Computed values

Formula; Symmetry; Case; Theory; Remark; Result
PtV6Si; Pm-3; -; DFT (r2SCAN); -; "field gradient Vzz (V) -1.62 ×10²¹ V/m²; field gradient's asymmetry (V) 0.71; quadrupole coupling size (V) 2.04 MHz; highest NQR line (V) 0.414 MHz; field gradient Vzz (Pt) 0.00 ×10²¹ V/m²; field gradient Vzz (Si) 0.00 ×10²¹ V/m²"
SnLi2GeTe4; Fmm2; -; DFT (PBEsol); doubtful: it relaxed to a cell whose proportions differ from the given one's by over 8%; volume 29.6 Å³/atom
thallium(III) sulfide (Tl2S3); Cmc2_1; (130)-oriented surface; r2SCAN+rVV10; -; surface energy 0.33 J/m2
V2MoO8; Cmm2; electrons; r2SCAN + SOC; The undoped crystal's own electrons and holes change the coefficient by 10 μV/K or more up to 10¹⁸ per cm³ at 900 K, and the second set's often at heavier doping and lower temperature too. Those values hang on the gap, and on giving electrons and holes the same relaxation time. r2SCAN usually makes a gap too narrow. HSE06 gives these bands a gap of 2.12 eV; "Seebeck coefficient at 600 K (doping 1e+18 per cm³) -677 μV/K; Seebeck coefficient at 600 K (doping 1e+19 per cm³) -479 μV/K; Seebeck coefficient at 600 K (doping 1e+20 per cm³) -286 μV/K; Seebeck coefficient at 600 K (doping 1e+21 per cm³) -119 μV/K"
Rb3B12H12Br; R-3m; -; r2SCAN shifted to the HSE06 gap; -; "refractive index at long wavelengths 1.76; electronic permittivity 3.08; refractive index at 589 nm 1.78; birefringence at long wavelengths 0.006; birefringence at 589 nm 0.006; Abbe number 42"
WCdBa2O6; C2/m; -; DFT (r2SCAN); -; mean electron mass 2.00 m_e
LaSc(BO3)2; R-3; -; DFT (r2SCAN); -; bulk modulus 144 GPa
Pt3Ir6Zr2Hf; C2/m; -; DFT (PBEsol); -; energy of formation -0.85 eV/atom
ScCa2SbO6; C2/m; -; DFT (r2SCAN); -; "nearest neighbours (Sb–O) 1.98 Å; nearest neighbours (Sc–O) 2.08 Å; nearest neighbours (Ca–O) 2.33 Å"
zinc oxide (ZnO); -; F_O center, growth conditions most conducive to defect formation; r2SCAN with HSE06 band edges; further charges may be stable; formation energy with Fermi level in mid gap -0.78 eV
(110) AgSiF6 surface; P-1; -; DFT (r2SCAN); -; surface energy 0.18 J/m2
zincblende boron nitride; -; O_N-Si_B complex; DFT (r2SCAN); -; lowest energy found relative to the nearest pair (charge +2, 2.99 Å apart) -0.27 eV
tetragonal magnesium orthotitanate; -; V_O center, defect on 8d at 0.03, 0.26, 0.75, under the growth conditions where it forms most easily; r2SCAN with HSE06 band edges; further charges may be stable; formation energy with Fermi level in mid gap -0.45 eV
WMg2CaO6; R3; -; hybrid DFT (HSE06); -; calculated band gap 4.93 eV
(001) Sn8Fe7 surface; P2/m; Sn-terminated, with Fe beneath; DFT (r2SCAN); -; "mean surface energy 0.90 J/m²; mean tensile surface stress averaged over directions 0.6 N/m"
Co5Ti4Y; P4/mmm; -; DFT (r2SCAN); -; "field gradient Vzz (Y) -10.8 ×10²¹ V/m²; field gradient's asymmetry (Y) 0.00"
AgYCaSe3; Cmcm; -; optB88-vdW; doubtful: it includes the strain energy of another functional's geometry; energy of formation -1.51 eV/atom
AlInMgS4; I-4; -; DFT (r2SCAN); -; "gap slope with pressure 100 meV/GPa; calculated gap slope with log volume -3.88 eV; calculated least direct gap slope with log volume -3.83 eV; hydrostatic bulk modulus 38.8 GPa"
R-3m RbDyS2(11-20) on P4/nmm SnO(001); -; -; r2SCAN+rVV10; -; "work of separation 0.36 J/m²; shortest distance across 3.34 Å; interface dipole -0.40 eV"
Ti6CuCo5; Cmmm; -2% (100) biaxial strain; DFT (PBEsol); -; "density of states within about 0.4 eV of the Fermi level 1.143 states/eV per atom; spin polarisation near the Fermi level 7.33 %; largest spin moment on one atom 0.591 μB; energy relative to the unstrained cell 8.376 meV/atom; mean in-plane stress, positive in tension -4.700 GPa"
a-BCN:H (68 at.% B, 11 at.% C, 9 at.% N and 12 at.% H, ρ = 2.025 g/cm³); -; -; r2SCAN with HSE06's shift; "a learned potential made the glass; this method failed a lab check: refractive index"; refractive index at 633 nm 2.946
Mn3O2F4; P-1; -; r2SCAN+U; -; "electrons per atom (filled shells, Mn 3d) 4.9; band centre from the valence band top (filled shells, Mn 3d) -3.52 eV; electrons per atom (filled shells, O 2p) 5.1; band centre from the valence band top (filled shells, O 2p) -3.33 eV; electrons per atom (filled shells, F 2p) 5.7; band centre from the valence band top (filled shells, F 2p) -5.41 eV"
CsLaIr4Si4; P4/mmm; -; DFT (r2SCAN); -; "shear modulus 52 GPa; Young's modulus 127 GPa"
BiMgSr2Sb; Cmc2_1; Al_Mg center; r2SCAN+rVV10 with HSE06 band edges; -; "transition level above valence band (+1/0) 1.16 eV; transition level below conduction band (+1/0) 0.02 eV"